First-principles data

formula	symmetry	method	result
Ca8Au2Al	C2/m	DFT-r2SCAN	ħω_p 2.21 eV; root-mean-square Fermi velocity 3.20 ×10⁵ m/s; bulk resistivity × electron mean free path 34.5 ×10⁻¹⁶ Ω m²; ωp,min 2.05 eV; maximum plasma frequency 2.30 eV; electrical resistivity times electron mean free path (ρ·λ) for transport along the best axis 32.4 ×10⁻¹⁶ Ω m²
Co₆Zr₂C	Fm-3m, No. 225	DFT-r2SCAN	ħω_p 2.40 eV; root-mean-square Fermi velocity 2.96 ×10⁵ m/s; bulk resistivity × electron mean free path 26.9 ×10⁻¹⁶ Ω m²; spin polarization of the current -74 %
CoFe₅	P-3m1, No. 164	DFT-r2SCAN	ħω_p 5.97 eV; root-mean-square Fermi velocity 4.79 ×10⁵ m/s; bulk resistivity × electron mean free path 9.21 ×10⁻¹⁶ Ω m²; ωp,min 5.97 eV; maximum plasma frequency 5.97 eV; electrical resistivity times electron mean free path (ρ·λ) for transport along the best axis 9.13 ×10⁻¹⁶ Ω m²
InY₂SrO	P4/mmm, No. 123	DFT-r2SCAN	ħω_p 2.96 eV; root-mean-square Fermi velocity 4.33 ×10⁵ m/s; bulk resistivity × electron mean free path 24.6 ×10⁻¹⁶ Ω m²; ωp,min 2.44 eV; maximum plasma frequency 3.19 eV; electrical resistivity times electron mean free path (ρ·λ) for transport along the best axis 21.1 ×10⁻¹⁶ Ω m²
ZnTi₃	Pmmn, No. 59	DFT-r2SCAN	ħω_p 1.97 eV; root-mean-square Fermi velocity 1.96 ×10⁵ m/s; bulk resistivity × electron mean free path 26.6 ×10⁻¹⁶ Ω m²; ωp,min 1.71 eV; maximum plasma frequency 2.21 eV; electrical resistivity times electron mean free path (ρ·λ) for transport along the best axis 23.2 ×10⁻¹⁶ Ω m²
palladium monotelluride	Fm-3m, No. 225	DFT-r2SCAN	ħω_p 8.59 eV; root-mean-square Fermi velocity 10.4 ×10⁵ m/s; bulk resistivity × electron mean free path 7.01 ×10⁻¹⁶ Ω m²
ordered Sr₀.₃₇₅Ca₀.₆₂₅	Cmmm, No. 65	DFT-r2SCAN	ħω_p 3.11 eV; root-mean-square Fermi velocity 3.85 ×10⁵ m/s; bulk resistivity × electron mean free path 21.7 ×10⁻¹⁶ Ω m²; ωp,min 2.98 eV; maximum plasma frequency 3.20 eV; electrical resistivity times electron mean free path (ρ·λ) for transport along the best axis 20.8 ×10⁻¹⁶ Ω m²
Fe2Rh	P4/mmm	DFT-r2SCAN	ħω_p 4.87 eV; root-mean-square Fermi velocity 6.38 ×10⁵ m/s; bulk resistivity × electron mean free path 17.8 ×10⁻¹⁶ Ω m²; ωp,min 4.82 eV; maximum plasma frequency 4.90 eV; electrical resistivity times electron mean free path (ρ·λ) for transport along the best axis 17.0 ×10⁻¹⁶ Ω m²